Calculated properties

When CsLiWS4 [I-4] is calculated with r2SCAN+rVV10, the cell volume is 392.0 Å³ and the number of atoms in the cell is 14.

When Cu₂InBS₄ [I-4, No. 82] is calculated with B3LYP, the unit cell volume (16 atoms) is 297.0 Å³ and the volume per atom is 18.56 Å³.

We ran PET-OMat-S (machine-learned potential) on W₃GeSi₅ [Fmm2, No. 42] and found that its unit cell volume is 502.2 Å³, its number of formula units Z is 4 and its volume per atom is 13.95 Å³.

We ran r2SCAN meta-GGA on BaCaTiSe₄ (barium calcium titanium selenide) [P2₁/m, No. 11] and found that its unit cell volume (14 atoms) is 413.9 Å³.

We ran DFT (PBEsol) on nickel titanium [P4/nmm, No. 129] and found that its cell volume V is 52.56 Å³ and its number of atoms in the cell is 4.

We ran r2SCAN meta-GGA on K₂LiAgPbO₄ [Cm, No. 8] and found that its cell volume is 279.6 Å³ and its number of atoms in the cell is 18.

When the Pd-Ni compound PdNi₅ [P-62m, No. 189] is calculated with MEAM (force field), the cell volume is 70.28 Å³ and the number of atoms in the cell is 6.

When Bi₂Sb₂S₃Te₃ [Cm, No. 8] is calculated with PET-OMAD-S+D3(BJ) (machine-learned potential), the unit cell volume is 523.8 Å³, the number of formula units Z is 2 and the volume per atom is 26.19 Å³.

We ran r2SCAN meta-GGA on Sc2Sb [I4/mmm] and found that its volume of the conventional unit cell is 281.3 Å³, its number of formula units Z is 4 and its volume per atom is 23.44 Å³.

When Ba₂(CN₂)Br₂ [C2/m, No. 12] is calculated with r2SCAN+rVV10, the unit cell volume (14 atoms) is 367.2 Å³ and the volume per atom is 26.23 Å³.

We ran DFT (PBEsol) on HfS2 [C2/m] and found that its cell volume is 390.1 Å³ and its number of atoms in the cell is 18.

We ran PBE+D3(BJ) on MoReS₃Te [P3m1, No. 156] and found that its conventional cell volume is 110.9 Å³ and its number of formula units Z is 1.

When the W-Ru-Co compound WRuCo₂ [P4/mmm, No. 123] is calculated with BEEF-vdW, the volume of the conventional unit cell (Z = 1) is 50.67 Å³ and the volume per atom is 12.67 Å³.

When Si₄Ge₃C [P-43m, No. 215] is calculated with PET-OMAD-S (machine-learned potential), the cell volume (Z = 1) is 143.3 Å³ and the volume per atom is 17.91 Å³.

When NbTaGe (niobium tantalum germanide) [Fmmm, No. 69] is calculated with DFT (PBEsol), the volume of the unit cell (24 atoms) is 406.7 Å³ and the volume per atom is 16.95 Å³.

When ordered Zr₀.₅Ti₀.₅S₂ [P2₁/m, No. 11] is calculated with DFT (PBEsol), the unit cell volume is 219.4 Å³ and the number of atoms in the cell is 12.

We ran SevenNet-l3i5 (machine-learned potential) on NbWCN [Fdd2, No. 43] and found that its cell volume (Z = 16) is 699.0 Å³.

We ran r2SCAN meta-GGA on ZrV₂H₃ (zirconium vanadium hydride) [C2, No. 5] and found that its unit-cell volume (Z = 4) is 225.1 Å³.

When Mo₂TaSi₃ (molybdenum tantalum silicide) [Amm2, No. 38] is calculated with r2SCAN meta-GGA, the volume of the unit cell is 175.9 Å³ and the number of atoms in the cell is 12.

When LuCuTe₂ (lutetium copper telluride) [R3m, No. 160] is calculated with r2SCAN+rVV10, the volume of the unit cell (hexagonal axes, 12 atoms) is 330.5 Å³.

When the Ni-Al compound Ni₄Al [P4/mmm, No. 123] is calculated with r2SCAN+rVV10, the unit cell volume (20 atoms) is 215.8 Å³.

When Ca2La2Sb2O [I4/mmm] is calculated with r2SCAN+rVV10, the cell volume V is 397.9 Å³ and the number of atoms in the cell is 14.

We ran r2SCAN+U on Li₂Co₂GeO₅ [P-1, No. 2] and found that its unit-cell volume is 181.8 Å³ and its number of formula units Z is 2.

When EuFe2Br8 [C2/m] is calculated with r2SCAN+U+rVV10, the unit cell volume (22 atoms) is 727.8 Å³ and the volume per atom is 33.08 Å³.

We ran PET-OMat-S (machine-learned potential) on TiTaAl4 [Amm2] and found that its unit-cell volume is 192.4 Å³ and its number of formula units Z is 2.

When Zr₂CIn MAX phase [P6₃/mmc, No. 194] is calculated with DFT (PBE), the conventional cell volume (Z = 2) is 147.7 Å³ and the volume per atom is 18.47 Å³.

We ran r2SCAN meta-GGA on the Y-Sc-Zr compound Y₂Sc₆Zr [P-62m, No. 189] and found that its cell volume (Z = 1) is 236.5 Å³ and its volume per atom is 26.28 Å³.

When BaSrSeTe [R3m, No. 160] is calculated with r2SCAN meta-GGA, the unit cell volume (hexagonal axes) is 445.5 Å³ and the number of formula units Z is 3.

We ran DFT (PBEsol) on silicon carbide [Imm2, No. 44] and found that its unit-cell volume is 90.10 Å³ and its number of atoms in the cell is 8.

We ran r2SCAN+U on vanadyl molybdate [P4/n, No. 85] and found that its cell volume (14 atoms) is 187.9 Å³.

We ran r2SCAN meta-GGA on MnNi₃TeSe₃ [R3m, No. 160] and found that its conventional cell volume (hexagonal axes) is 473.5 Å³, its number of atoms in the cell is 24 and its volume per atom is 19.73 Å³.

We ran SevenNet-l3i5 (machine-learned potential) on Co₄RuSi₅ (cobalt ruthenium silicide) [P4/m, No. 83] (remark: doubtful: it relaxed to a cell whose proportions differ from the given one's by over 8%) and found that its volume of the conventional unit cell (Z = 1) is 113.7 Å³ and its volume per atom is 11.37 Å³.